[DFT-r2SCAN] Li2AgNpS4 in P2/m: average Li Bader charge = 0.90 e, average Ag Bader charge = 0.53 e, average Np Bader charge = 2.02 e, average S Bader charge = -1.09 e